Calculated properties

- Y4Pt3Au (space group Pmm2): r2SCAN yttrium 4d density of states at the Fermi energy per eV per yttrium atom 0.82, platinum 5d density of states at the Fermi energy per eV per platinum atom 0.12, gold 5d density of states at the Fermi energy per eV per gold atom 0.049
- V2Ni5Pt2 (space group P-1): r2SCAN vanadium 3d density of states at the Fermi energy per eV per vanadium atom 1.22, nickel 3d density of states at the Fermi energy per eV per nickel atom 0.80, platinum 5d density of states at the Fermi energy per eV per platinum atom 0.39